Crystal; Space group; Method; Result
InGa2AsP2; P4mm; DFT-PBE; "volume of the unit cell 120.5 Å³; number of atoms in the cell 6"
trigonal Br6 Mg1 Sn2; P3̄1m; MACE-MPA-0 (machine-learned potential); volume of the unit cell (Z = 1) 295.9 Å³
monoclinic Bi1 C3 Pd5; C2; r2SCAN+rVV10; volume of the unit cell (Z = 16) 2004 Å³
tetragonal As1 Be1 Ca1 F1; P4/nmm; DFT (r2SCAN); "volume of the unit cell 124.1 Å³; number of atoms in the cell 8"
rhombohedral Ge1 P1 Te2 Ti1; R3m; PBE+D3(BJ); "volume of the unit cell (hexagonal axes) 333.1 Å³; number of formula units Z 3"
Rh3VAs4; Pm; DFT (r2SCAN); "volume of the unit cell 125.5 Å³; number of atoms in the cell 8"
tetragonal Cu4 Pd1; P4₂/m; EAM (force field); "volume of the unit cell 250.5 Å³; number of formula units Z 4"
orthorhombic ordered ZnS₀.₂₅Se₀.₇₅; Pmn2₁; Stillinger-Weber (force field); "volume of the unit cell 353.5 Å³; number of atoms in the cell 16; volume per atom 22.09 Å³"
trigonal Mg2 O3 V1; P3̄m1; DFT (r2SCAN); "volume of the unit cell 56.52 Å³; number of formula units Z 1"
monoclinic Bi1 O8 Se2 V1; P2₁/c; DFT-PBEsol; "volume of the unit cell (96 atoms) 1312 Å³; volume per atom 13.67 Å³"
monoclinic Bi1 Ge2 Sb3 Te8; Cm; vdW-DF2; "volume of the unit cell 1071 Å³; number of atoms in the cell 28"
rhombohedral ordered CaZr₀.₅Ti₀.₅O₃; R3; DFT (r2SCAN); "volume of the unit cell (hexagonal axes) 368.7 Å³; number of atoms in the cell 30"
V6WPd; Pmmm; r2SCAN+rVV10; "volume of the unit cell 108.6 Å³; number of atoms in the cell 8"
hexagonal Ba1 Pb1 Zn1; P6₃/mmc; DFT (r2SCAN); "volume of the unit cell 198.2 Å³; number of formula units Z 2"
chalcopyrite copper gallium selenide; I4̄2d; MACE-MPA-0+D3(BJ) (machine-learned potential); "volume of the unit cell 348.3 Å³; number of atoms in the cell 16"
tetragonal Ba2 La1 Nb1 O6; I4/m; MACE-MPA-0 (machine-learned potential); "volume of the unit cell 333.5 Å³; number of atoms in the cell 20"